Calculated properties

## chalcopyrite zinc tin diarsenide
r2SCAN results
unit cell volume (16 atoms): 404.6 Å³

## Na4BrF3 (Pm-3m)
r2SCAN results
unit cell volume (8 atoms): 134.3 Å³
volume per atom: 16.78 Å³